First-principles data

compound  space group  method  result  measured
Mo5 Si3  No. 193  DFT (r2SCAN)  EPC constant λ 0.64; share of the total EPC constant due to the three lowest-frequency phonon branches 12 %; superconducting transition temperature 4.3 K; anisotropic superconducting transition temperature 4.2 K; superconducting transition temperature from the McMillan formula 4.6 K; critical temperature T_c estimated with the Allen–Dynes equation 4.8 K  -
B1 Ir1  No. 63  DFT (r2SCAN)  EPC constant λ 0.14; share of the total EPC constant due to the three lowest-frequency phonon branches 65 %; superconducting transition temperature 0.00 K; anisotropic superconducting transition temperature 0.00 K; γ (with electron-phonon mass enhancement) 0.57 mJ/(K² mol of formula units); electronic density of states N(E_F) for both spin directions 0.11 per eV per atom  -
Ca1 P2 Rh2  No. 139  DFT (r2SCAN)  EPC constant λ 0.57; share of the total EPC constant due to the three lowest-frequency phonon branches 23 %; superconducting transition temperature 3.2 K; anisotropic superconducting transition temperature 3.3 K; superconducting transition temperature from the McMillan formula 3.7 K; critical temperature T_c estimated with the Allen–Dynes equation 3.7 K  -
Ir2 Mg1 Rh1  No. 44  PBEsol+SOC  EPC constant λ 0.26; share of the total EPC constant due to the three lowest-frequency phonon branches 35 %; superconducting transition temperature 0.00 K; anisotropic superconducting transition temperature 0.00 K; γ (with electron-phonon mass enhancement) 6.1 mJ/(K² mol of formula units); electronic density of states N(E_F) for both spin directions 0.52 per eV per atom  -
L12 CuAu3  -  PBEsol+SOC  EPC constant λ 0.21; share of the total EPC constant due to the three lowest-frequency phonon branches 44 %; superconducting transition temperature 0.00 K; anisotropic superconducting transition temperature 0.00 K; γ (with electron-phonon mass enhancement) 3.6 mJ/(K² mol of formula units); electronic density of states N(E_F) for both spin directions 0.32 per eV per atom  -
Ag3 Sc1  No. 59  DFT (r2SCAN)  EPC constant λ 0.21; share of the total EPC constant due to the three lowest-frequency phonon branches 22 %; superconducting transition temperature 0.00 K; anisotropic superconducting transition temperature 0.00 K; γ (with electron-phonon mass enhancement) 5.0 mJ/(K² mol of formula units); electronic density of states N(E_F) for both spin directions 0.44 per eV per atom  -
Co4 Ga1  No. 87  DFT (PBEsol)  spin-resolved e-ph coupling parameter λ (minority spin) 1.09; minority-spin transport electron-phonon coupling constant 1.15  -
ZrTi4N6  Cmcm  DFT (PBEsol)  EPC constant λ 0.79; share of the total EPC constant due to the three lowest-frequency phonon branches 17 %; superconducting transition temperature 13 K; anisotropic superconducting transition temperature 15 K; superconducting transition temperature from the McMillan formula 14 K; critical temperature T_c estimated with the Allen–Dynes equation 15 K  -
Ti4N3  R-3m  DFT (r2SCAN)  EPC constant λ 0.50; share of the total EPC constant due to the three lowest-frequency phonon branches 28 %; superconducting transition temperature 2.7 K; anisotropic superconducting transition temperature 3.1 K; superconducting transition temperature from the McMillan formula 3.1 K; critical temperature T_c estimated with the Allen–Dynes equation 3.2 K  -
L12 MgPt3  -  PBEsol+SOC  EPC constant λ 0.49; share of the total EPC constant due to the three lowest-frequency phonon branches 33 %; superconducting transition temperature 0.98 K; anisotropic superconducting transition temperature 1.2 K; superconducting transition temperature from the McMillan formula 1.1 K; critical temperature T_c estimated with the Allen–Dynes equation 1.1 K  -
β-Ta2N  -  PBEsol+SOC  EPC constant λ 0.39; share of the total EPC constant due to the three lowest-frequency phonon branches 34 %; superconducting transition temperature 0.25 K; anisotropic superconducting transition temperature 0.29 K; superconducting transition temperature from the McMillan formula 0.27 K; critical temperature T_c estimated with the Allen–Dynes equation 0.28 K  -
SmNi2As2  P4/nmm  DFT (r2SCAN)  EPC constant λ 0.48; share of the total EPC constant due to the three lowest-frequency phonon branches 45 %; superconducting critical temperature T_c in the absence of 4f moments 0.62 K; anisotropic-gap critical temperature with the 4f electrons treated as non-magnetic 1.4 K; McMillan superconducting critical temperature in the absence of 4f moments 0.72 K; Allen–Dynes T_c neglecting 4f magnetic moments 0.73 K  -
YNi6Ge4  P-6m2  DFT (r2SCAN)  EPC constant λ 0.33; share of the total EPC constant due to the three lowest-frequency phonon branches 25 %; superconducting transition temperature 0.00 K; anisotropic superconducting transition temperature 0.00 K; γ (with electron-phonon mass enhancement) 21 mJ/(K² mol of formula units); electronic density of states N(E_F) for both spin directions 0.61 per eV per atom  -
TaRu3  P-6m2  PBEsol+SOC  EPC constant λ 0.68; share of the total EPC constant due to the three lowest-frequency phonon branches 43 %; superconducting transition temperature 4.0 K; anisotropic superconducting transition temperature 4.3 K; superconducting transition temperature from the McMillan formula 4.4 K; critical temperature T_c estimated with the Allen–Dynes equation 4.5 K  -
N1 Ta1 Ti1  No. 156  DFT (r2SCAN)  EPC constant λ 0.21; share of the total EPC constant due to the three lowest-frequency phonon branches 44 %; superconducting transition temperature 0.00 K; anisotropic superconducting transition temperature 0.00 K; γ (with electron-phonon mass enhancement) 2.1 mJ/(K² mol of formula units); electronic density of states N(E_F) for both spin directions 0.25 per eV per atom  -
Co1 P1 Ta4  No. 124  PBEsol+SOC  EPC constant λ 0.28; share of the total EPC constant due to the three lowest-frequency phonon branches 9 %; superconducting transition temperature 0.00 K; anisotropic superconducting transition temperature 0.00 K; γ (with electron-phonon mass enhancement) 6.7 mJ/(K² mol of formula units); electronic density of states N(E_F) for both spin directions 0.37 per eV per atom  -
Cu3AsS4  P-43m  DFT (r2SCAN)  EPC constant λ 0.25; share of the total EPC constant due to the three lowest-frequency phonon branches 12 %; superconducting transition temperature 0.00 K; anisotropic superconducting transition temperature 0.00 K; γ (with electron-phonon mass enhancement) 5.7 mJ/(K² mol of formula units); electronic density of states N(E_F) for both spin directions 0.24 per eV per atom  -
Al2 Fe5  No. 166  DFT (PBEsol)  spin-resolved e-ph coupling parameter λ (minority spin) 0.37; minority-spin transport electron-phonon coupling constant 0.39  -
Hf1 Zr5  No. 191  PBEsol+SOC  EPC constant λ 0.47; share of the total EPC constant due to the three lowest-frequency phonon branches 21 %; superconducting transition temperature 0.78 K; anisotropic superconducting transition temperature 0.72 K; superconducting transition temperature from the McMillan formula 0.88 K; critical temperature T_c estimated with the Allen–Dynes equation 0.89 K  -
Ti6Sn2As  P-62m  DFT (r2SCAN)  EPC constant λ 0.20; share of the total EPC constant due to the three lowest-frequency phonon branches 20 %; superconducting transition temperature 0.00 K; anisotropic superconducting transition temperature 0.00 K; γ (with electron-phonon mass enhancement) 10 mJ/(K² mol of formula units); electronic density of states N(E_F) for both spin directions 0.41 per eV per atom  -
B2 ZrZn  -  DFT (r2SCAN)  EPC constant λ 0.08; share of the total EPC constant due to the three lowest-frequency phonon branches 77 %; superconducting transition temperature 0.00 K; anisotropic superconducting transition temperature 0.00 K; γ (with electron-phonon mass enhancement) 0.71 mJ/(K² mol of formula units); electronic density of states N(E_F) for both spin directions 0.14 per eV per atom  -
NiBi2  C2/m  PBEsol+SOC  EPC constant λ 0.50; share of the total EPC constant due to the three lowest-frequency phonon branches 26 %; superconducting transition temperature 0.63 K; anisotropic superconducting transition temperature 0.66 K; superconducting transition temperature from the McMillan formula 0.72 K; critical temperature T_c estimated with the Allen–Dynes equation 0.73 K  -
Cd3 Ho1  No. 63  DFT (r2SCAN)  EPC constant λ 0.35; share of the total EPC constant due to the three lowest-frequency phonon branches 24 %; superconducting critical temperature T_c in the absence of 4f moments 0.00 K; anisotropic-gap critical temperature with the 4f electrons treated as non-magnetic 0.00 K; γ (with electron-phonon mass enhancement) 5.3 mJ/(K² mol of formula units); electronic density of states N(E_F) for both spin directions 0.42 per eV per atom  -
Cr2 S4 Ti1  No. 12  DFT (PBEsol)  spin-resolved e-ph coupling parameter λ (minority spin) 0.30; minority-spin transport electron-phonon coupling constant 0.33  -
TmCuAs2  P4/nmm  DFT (r2SCAN)  EPC constant λ 0.45; share of the total EPC constant due to the three lowest-frequency phonon branches 22 %; superconducting critical temperature T_c in the absence of 4f moments 0.48 K; anisotropic-gap critical temperature with the 4f electrons treated as non-magnetic 4.7 K; McMillan superconducting critical temperature in the absence of 4f moments 0.55 K; Allen–Dynes T_c neglecting 4f magnetic moments 0.56 K  -
Al5 Ba1 Pt2  No. 71  PBEsol+SOC  EPC constant λ 0.40; share of the total EPC constant due to the three lowest-frequency phonon branches 20 %; superconducting transition temperature 0.30 K; anisotropic superconducting transition temperature 0.38 K; superconducting transition temperature from the McMillan formula 0.36 K; critical temperature T_c estimated with the Allen–Dynes equation 0.36 K  -
Al4 Ir1 La2 Pt3  No. 115  PBEsol+SOC  EPC constant λ 0.54; share of the total EPC constant due to the three lowest-frequency phonon branches 29 %; superconducting transition temperature 1.2 K; anisotropic superconducting transition temperature 1.2 K; superconducting transition temperature from the McMillan formula 1.4 K; critical temperature T_c estimated with the Allen–Dynes equation 1.4 K  -
C1 N1 Zr2  No. 166  DFT (r2SCAN)  EPC constant λ 0.49; share of the total EPC constant due to the three lowest-frequency phonon branches 21 %; superconducting transition temperature 2.4 K; anisotropic superconducting transition temperature 2.5 K; superconducting transition temperature from the McMillan formula 2.8 K; critical temperature T_c estimated with the Allen–Dynes equation 2.8 K  -
hexagonal close-packed Ti  -  DFT (r2SCAN)  EPC constant λ 0.56; share of the total EPC constant due to the three lowest-frequency phonon branches 68 %; superconducting transition temperature 2.1 K; anisotropic superconducting transition temperature 2.4 K; superconducting transition temperature from the McMillan formula 2.4 K; critical temperature T_c estimated with the Allen–Dynes equation 2.5 K  electron–phonon coupling constant 0.38 (by McMillan's formula, from Tc and Debye temperature, mu* = 0.13), superconducting temperature 0.4 K (hcp)